First-principles data

r2SCAN with HSE06 band edges run on LiGeBO4 in I-4, lithium vacancy, under the most favorable growth conditions for the defect (remark: further charges may be stable) finished: formation energy with Fermi level at valence band top (charge +1) = 2.48 eV, formation energy with Fermi level at valence band top (charge 0) = 2.27 eV, formation energy with Fermi level at valence band top (charge -1) = 4.17 eV
GGA-PBEsol run on Hf4N3 in R-3m, biaxial ε∥ = +3%, (0001) plane finished: calculated band gap = 0.00 eV
r2SCAN with HSE06 band edges run on Ag2CuPSe4 in I-4, silver vacancy, 2c site at fractional coordinates (0, 0.5, 0.25), growth optimized for forming this defect finished: formation energy with Fermi level at valence band top (charge 0) = 0.46 eV, formation energy with Fermi level at valence band top (charge -1) = 0.52 eV
r2SCAN+D3(BJ) run on ordered In0.25Al0.75Se in P6_3mc, external pressure of 3 GPa finished: change in volume = -7.611 %
r2SCAN with HSE06 band edges run on CaZrV2O8 in I-4m2, Li on Ca's site, in the growth that favours it most finished: formation energy with Fermi level in mid gap = 1.19 eV
HSE06+SOC run on CaZnAsF in P4/nmm, electrons finished: Seebeck coefficient at 300 K (doping 1e+18 per cm³) = -382 μV/K, Seebeck coefficient at 300 K (doping 1e+19 per cm³) = -202 μV/K, Seebeck coefficient at 300 K (doping 1e+20 per cm³) = -108 μV/K, Seebeck coefficient at 300 K (doping 1e+21 per cm³) = -29 μV/K
HSE06 hybrid DFT run on LaLu3Co4Si4 in I4mm finished: volume = 17.5 Å³ per atom
GGA-PBEsol run on ordered Zn2SbI0.5Br0.5 in I-4, cell parameters taken from Zn4As2IBr (remark: doubtful) finished: mean electronic relative permittivity = 9.360, long-wavelength refractive index (mean over directions) = 3.059
r2SCAN meta-GGA run on Mg2OS in Pmmn, at T = 300 K finished: median free path (heat carriers) = 11 nm, median speed (heat carriers) = 3.8 km/s, median lifetime (heat carriers) = 3.1 ps
HSE06 hybrid DFT run on YAg(SO4)2 in R-3 finished: calculated least direct gap = 5.81 eV, calculated band gap with spin-orbit coupling = 5.61 eV, calculated least direct gap with spin-orbit coupling = 5.67 eV
r2SCAN meta-GGA run on Pr2Te4O11 in C2/c (remark: 4f levels left out) finished: energy above hull = 0.0 meV/atom, density = 6.01 g/cm³, formation energy with spin-orbit coupling = -1.934 eV/atom
r2SCAN+rVV10 run on C14H12CdN8S2 in P-1 finished: shear modulus = 5.7 GPa, Young's modulus = 15.3 GPa, Poisson ratio = 0.35, density = 1.85 g/cm³, hydrostatic bulk modulus = 15.4 GPa, universal anisotropy index = 6.8
r2SCAN+rVV10 run on hexagonal antiperovskite LiBa3N finished: mean Bader charge (Ba) = 0.90 e, mean Bader charge (N) = -1.82 e
r2SCAN+rVV10 run on Fm-3m Yb(100) on Fm-3m CaO(100) (remark: this method failed a lab check: work of separation) finished: work of separation = 0.73 J/m²
r2SCAN+rVV10 run on Ba3As2S8 in P-3m1 finished: bulk modulus = 38 GPa
r2SCAN+SOC run on Ag6CrSiO8 in I4_1/amd (remark: The undoped crystal's own electrons and holes change the coefficient by 10 μV/K or more up to 10²⁰ per cm³ at 300 K, up to 10²⁰ at 600 K and up to 10²¹ at 900 K, and the second set's often at heavier doping and lower temperature too. Those values, of which some even have their sign reversed, hang on the gap, and on giving electrons and holes the same relaxation time. r2SCAN can close a real gap. HSE06 gives these bands a gap of 0.68 eV) finished: undoped carriers of each sign (300 K) = 4.9e+19 per cm³, undoped carriers of each sign (600 K) = 1e+20 per cm³, undoped carriers of each sign (900 K) = 1.7e+20 per cm³
rev-vdW-DF2 run on WTiS2Se2 in P3m1 finished: formation energy = -0.95 eV per atom
r2SCAN meta-GGA run on Sr2(CN2)Cl2 in C2/m finished: shear modulus = 19 GPa, Young's modulus = 50 GPa
r2SCAN meta-GGA run on BaIr4Si4 in I4/m finished: bulk modulus = 169 GPa
r2SCAN+rVV10 run on RbPdVS4 in I4/mcm finished: formation energy = -0.98 eV per atom
r2SCAN+rVV10 run on Tl2Cu2AuBr6 in P-1 finished: electron mass (at 5° from b) = 1.2 m_e, electron mass (at 23° from [101]) = 9.5 m_e, electron mass (at 16° from [10−1]) = 16 m_e
r2SCAN+rVV10 with HSE06 band edges run on Cs3Pr2PmS6 in C2/m, praseodymium-on-cesium antisite, on the 2a site, fractional coordinates 0, 0, 0 (remark: further charges may be stable; 4f levels left out) finished: transition level above valence band (+2/+1) = 2.45 eV, transition level below conduction band (+2/+1) = 0.55 eV
r2SCAN meta-GGA run on SrSbAsO6 in P312 finished: highest polar longitudinal frequency = 728 cm-1
r2SCAN meta-GGA run on U2NpZrN4 in P2/m finished: sizes of spin moments (with spin-orbit coupling, Np) = 2.62 μB
r2SCAN meta-GGA run on MnV3(PO4)4 in Pm finished: net magnetic moment = 0.42 μB per atom
r2SCAN meta-GGA run on CoNi5Pd12 in Cmmm finished: magnetisation = 0.52 T, spin polarisation at Fermi level = -72 %
r2SCAN+rVV10 run on NiBSe3 in C2/m, at T = 300 K finished: median speed (heat carriers along the worst direction) = 1.4 km/s, median lifetime (heat carriers along the worst direction) = 82 ps
r2SCAN shifted to the HSE06 gap run on cesium scandium molybdate (CsScMo2O8) in P-3m1 finished: refractive index at long wavelengths = 1.81, electronic permittivity = 3.27, refractive index at 589 nm = 1.85, birefringence at long wavelengths = 0.026, birefringence at 589 nm = 0.026, Abbe number = 29
r2SCAN meta-GGA run on AuIn2Ga2 in P4/mbm finished: density = 8.82 g/cm³
HSE06 hybrid DFT run on BeZnTe2 in P-4m2, neutral tellurium vacancy, 32-atom supercell finished: mean outward shift of the defect site's first shell of neighbours = -0.092 Å, largest shift of a host atom = 0.815 Å
r2SCAN+rVV10 run on Ta2WTe6 in C2/m finished: permittivity at 633 nm (ε1) = 12, permittivity at 633 nm (ε2) = 11
r2SCAN+rVV10 run on GaSe2 in P2_1/c finished: bulk modulus = 20 GPa